Simulation summary

calcium cadmium oxide (Ca₃Cd₂O₅) in No. 71
functional: G0W0 from r2SCAN, before the exciton
theoretical fundamental gap from G0W0 without electron–hole interaction: 3.15 eV